DFT results

PBEsol gives ordered SrZr0.5Ti0.5O3 in I4/m a mixing energy relative to SrTiO3 and SrZrO3 in the I4/mcm structure of 7.351 meV atom⁻¹.